{"formula": "SSeSi", "sg": "P2_1/c", "xc": "r2SCAN+rVV10", "average Si Bader charge [e]": 2.46, "average Se Bader charge [e]": -1.12, "average S Bader charge [e]": -1.34}
{"formula": "SScSeZr", "sg": "R3m", "xc": "r²SCAN", "average Sc Bader charge [e]": 1.58, "average Zr Bader charge [e]": 1.46, "average Se Bader charge [e]": -1.39, "average S Bader charge [e]": -1.65}